Calculated properties

| Crystal | Symmetry | Method | Result |
|---|---|---|---|
| CsSc(SeO₃)₂ | Pnma, No. 62 | vdW-DF3-opt2 | volume of the conventional unit cell 677.6 Å³; number of formula units Z 4; volume per atom 16.94 Å³ |
| HfZrSe₂Te₂ | C2/m, No. 12 | r2SCAN+D3(BJ) | unit-cell volume 342.8 Å³; number of formula units Z 2; volume per atom 28.57 Å³ |
| WMoSi | F4̄3m, No. 216 | PBEsol | conventional cell volume (Z = 4) 207.7 Å³ |
| rock-salt PbSe | - | rVV10 | unit cell volume (8 atoms) 243.2 Å³ |